Calculated properties

## V$_2$F$_7$ (P2/c)
r2SCAN+D4 results
lead of the best altermagnetic order over the best other: 1.8 meV per magnetic atom
mean altermagnetic splitting: 0.014 eV
largest altermagnetic splitting: 0.04 eV

## CsFeO2 (P41212)
r2SCAN+U results
lead of the best altermagnetic order over the best other: 159.3 meV per magnetic atom
mean altermagnetic splitting: 0.020 eV
largest altermagnetic splitting: 0.16 eV

## RbMn$_2$Zn$_2$As$_3$ (P4mm)
r2SCAN+rVV10 results
lead of the best altermagnetic order over the best other: -0.1 meV per magnetic atom
mean altermagnetic splitting: 0.206 eV
largest altermagnetic splitting: 0.91 eV